Formula; Space group; System; Functional; Result
trigonal calcium magnesium nitride; P-3m1; temperature: 300, carriers: holes, doping: 19; AMSET in r2SCAN with spin-orbit coupling; "AMSET hole drift mobility at room temperature 19 cm2/V·s; thermoelectric power from AMSET for 10¹⁹ holes/cm³ at room temperature 356 μV K⁻¹; peak thermoelectric power factor (PF) for holes calculated with AMSET at room temperature 27.0 μW/(cm K²)"
cubic LiCH3; I-43m; -; DFT-r2SCAN; "density ρ 0.83 g/cm^3; ΔE vs. competing phases 99 meV per atom; energy of cohesion 3.46 eV per atom"